Q: What does r2SCAN+U give for the strontium gadolinium cobalt oxide Sr3GdCoO6 (#167)?
A: The average electron effective mass is 7.50 m0.

Q: What does r2SCAN give for Y(SeO3)F (#11)?
A: The average electron effective mass is 1.90 m0.

Task: estimate the vdW-DF-cx result for the calcium magnesium sulfide Ca2MgS3 (#9).
Answer: average electron effective mass 0.34 m0

Q: What does r2SCAN give for ZnGeO3 (Pnma)?
A: The average electron effective mass is 0.26 m0.

Task: estimate the r2SCAN result for the lithium copper neptunium sulfide Li2Cu2NpS4 (#12).
Answer: average electron effective mass 3.00 m0

Task: estimate the r2SCAN result for Rb5LaMo4O16 (P2/m).
Answer: average electron effective mass 8.50 m0

Task: estimate the PBEsol result for KLaPo2 (#194).
Answer: average electron effective mass 0.53 m0

Task: estimate the r2SCAN result for the cesium gold fluoride Cs3Au2F (#63).
Answer: average electron effective mass 0.71 m0

Task: estimate the r2SCAN result for Ge6SSe3Te2 (#156) (+1% biaxial strain in the (0001) plane).
Answer: average electron effective mass 0.26 m0

Task: estimate the r2SCAN+rVV10 result for the cesium calcium magnesium arsenide Cs2CaMgAs2 (#72).
Answer: average electron effective mass 0.55 m0

Task: estimate the GLLB-SC result for CdZn5STe3Se2 (#6) (on the lattice of MgZn5STe3Se2).
Answer: average electron effective mass 0.11 m0

Task: estimate the rVV10 result for C38H22 (#14) (remark: doubtful: the cell isn't fully relaxed).
Answer: average electron effective mass 2.97 m0

Task: estimate the r2SCAN+rVV10 result for C12H13NO3S (#4).
Answer: average electron effective mass 6.60 m0

Q: What does r2SCAN give for ABW-type LiZnPO4·H2O?
A: The average electron effective mass is 0.54 m0.

Q: What does r2SCAN give for the barium strontium hafnium oxide BaSrHf2O6 (#160) (remark: doubtful)?
A: The average electron effective mass is 0.48 m0.

Q: What does LDA give for the yttrium scandium aluminum nitride YScAlN3 (#156) (+2% uniaxial strain along [0001]) (remark: doubtful: the gap is so narrow that the bands may be inverted)?
A: The average electron effective mass is 0.26 m0.

Q: What does r2SCAN give for the cesium magnesium cadmium arsenide CsMg3CdAs3 (#25)?
A: The average electron effective mass is 0.36 m0.

Q: What does r2SCAN give for the lithium strontium copper nitride Li2SrCu2N2 (#141)?
A: The average electron effective mass is 0.29 m0.

Q: What does r2SCAN give for CdZr2TeO8 (#65)?
A: The average electron effective mass is 0.70 m0.

Task: estimate the HSE06 result for the nickel iridium oxide NiIrO4 (#65).
Answer: average electron effective mass 1.10 m0

Task: estimate the r2SCAN+U result for NaCa2MoF8 (Cmmm).
Answer: average electron effective mass 0.68 m0

Task: estimate the r2SCAN result for the magnesium molybdenum nitride Mg3MoN3 (#63).
Answer: average electron effective mass 0.11 m0

Q: What does r2SCAN give for the rubidium indium ruthenium oxide Rb3In3RuO8 (#166)?
A: The average electron effective mass is 7.40 m0.

Q: What does PBEsol give for YSc2In2N5 (R3m) (+2.25% uniaxial strain along [0001], other dimensions held)?
A: The average electron effective mass is 0.53 m0.